Calculated properties

Al2 As2 In1 Sb1 (I-4m2, tetragonal) by PET-OMAD-S+D3(BJ) (machine-learned potential) -> conventional cell volume (Z = 2) 309.9 Å³
Au1 In4 Pd2 (C2/m, monoclinic) by vdW-DF3-opt2 -> conventional cell volume 303.3 Å³, number of formula units Z 2